hexagonal Y2In in P63/mmc
functional: DFT (PBEsol)
unit-cell volume (6 atoms): 162.6 Å³